Computed values

formula	symmetry	theory	volume scaling exponent of the magnetic moment	bulk modulus under hydrostatic loading [GPa]
orthorhombic V₁₄WMo	Cmmm	DFT-r2SCAN	11.1	164